Simulation summary

Within hybrid DFT (HSE06), MnHfCl6 [R-3] (remark: other calculations of this phase find no net moment) is found to have a magnetic moment per formula unit of 5.00 μB. Within DFT (r2SCAN), Mg8VO9 [I4/mmm] is found to have a total spin moment per formula unit of 0.00 μB. HgWO4 [C2/c] was studied in DFT (PBEsol), where its magnetic moment equals 0.00 μB/formula unit. Within DFT (PBEsol), FePt2Pd6 [C2/m] (remark: another spin order may be lower) is found to have a M_tot per f.u. of 4.98 μB. Within DFT (r2SCAN), Sc2InN [P6_3/mmc] is found to have a net moment per formula unit of 0.00 μB. GdRu4Si4 [P4/nmm] was studied in DFT (PBE), where its total magnetic moment equals 0.00 μB/formula unit. HfRuTi2O8 [P2] was studied in DFT (PBEsol) (remark: another spin order may be lower), where its total magnetic moment equals 1.99 μB per formula unit. Within r2SCANh, Hf2N2Po [Immm] is found to have a net magnetisation of 0.00 μB per formula unit.